Compound & Space group & Case & Functional & Result \\
\hline
C₉H₇NO₄Zn & C2/c, No. 15 & electron trapped by its own lattice distortion & r²SCAN+rVV10 & self-trapping energy 0.39 eV; Ec − Et 0.96 eV; lattice deformation energy 0.57 eV; hopping barrier 0.39 eV \\
Zr2Rh & Cmcm & - & DFT (r2SCAN) & imaginary dielectric function ε2 (interband only) at 0.5 eV 66; imaginary dielectric function ε2 (interband only) at 0.75 eV 56; imaginary dielectric function ε2 (interband only) at 1 eV 42; imaginary dielectric function ε2 (interband only) at 1.25 eV 42; imaginary dielectric function ε2 (interband only) at 1.5 eV 41; imaginary dielectric function ε2 (interband only) at 2 eV 25 \\
C₁₃H₉CoN₅O₅ & C2/c, No. 15 & - & r²SCAN+rVV10 & local magnetic moment on Co 2.55 μB \\
Fe₉Pd₉Pt₈ & P4/m, No. 83 & - & DFT (r2SCAN) & calculated density 13.54 g/cm3; decomposition energy ΔEd (compound minus competing phases) 16 meV/atom; E_coh 5.02 eV per atom; N(EF) 0.53 per eV per atom \\